First-principles data

compound	symmetry	method	remark	ΔE$_{f}$ [eV atom⁻¹]
Al$_{3}$CuTi	Cm	GAM	doubtful: it includes the strain energy of another functional's geometry	-0.16
AgBa$_{4}$Zn	P4/mmm	PET-OMat-S (machine-learned potential)	-	-0.15